Calculated properties

formula, space group, case, method, remark, result
diamond cubic Si, Fd-3m, N-Ni pair (N_Si–Ni_i), r2SCAN, the host may rearrange around N_Si–Ni_i(0); the host may rearrange around N_Si–Ni_i(-1), charge-state transition level (0/1−) referenced to the VBM 0.30 eV
amorphous HfAl2O5, -, "Fe on Al's site, mean over sites", HSE06, this method failed its lab check; a learned potential made the glass, charge-state transition level (1+/0) referenced to the VBM 0.89 eV; charge-state transition level (1+/0) under the CBM 4.84 eV; charge-state transition level (0/1−) referenced to the VBM 3.58 eV; charge-state transition level (0/1−) under the CBM 2.15 eV; charge-state transition level (1−/2−) referenced to the VBM 5.42 eV; charge-state transition level (1−/2−) under the CBM 0.31 eV
a-Al2O3, -, "C atom occupying an O site (C_O), site average", r2SCAN, the same calculation in HSE06 failed its lab check; a learned potential made the glass, charge-state transition level (2+/1−) referenced to the VBM 1.97 eV
trigonal Ba2CaTe3, P-3m1, K atom occupying a Ba lattice site (K_Ba), r2SCAN+rVV10 with HSE06 band edges, further charges may be stable, charge-state transition level (0/1−) referenced to the VBM 0.21 eV; charge-state transition level (0/1−) under the CBM 1.97 eV
monoclinic Ba2LaTaO6, P21/c, "missing O atom (v_O), Wyck. 4e, frac. coords [0.2, 0.0, 0.27]", r2SCAN with HSE06 band edges, further charges may be stable, charge-state transition level (2+/1+) referenced to the VBM 3.59 eV; charge-state transition level (2+/1+) under the CBM 1.50 eV; charge-state transition level (1+/0) referenced to the VBM 4.43 eV; charge-state transition level (1+/0) under the CBM 0.66 eV
monoclinic CdSiAsP, Cc, missing As atom (v_As), r2SCAN with HSE06 band edges, -, charge-state transition level (0/1−) referenced to the VBM 0.72 eV; charge-state transition level (0/1−) under the CBM 1.09 eV; charge-state transition level (1−/2−) referenced to the VBM 1.69 eV; charge-state transition level (1−/2−) under the CBM 0.13 eV
hexagonal SrAl2O4, P63, "missing O atom (v_O), 6c site (0.09, 0.37, 0.51)", DD-RSH-CAM, further charges may be stable, charge-state transition level (2+/0) referenced to the VBM 5.11 eV; charge-state transition level (2+/0) under the CBM 3.08 eV
hexagonal La2O3, P-3m1, Si on La's site next to a vacancy of La, HSE06, the host may rearrange around Si_La–v_La(-4); Si_La–v_La(-4) may not be converged; Si_La–v_La can rearrange into a lower defect, charge-state transition level (2−/4−) referenced to the VBM 4.87 eV; charge-state transition level (2−/4−) under the CBM 0.43 eV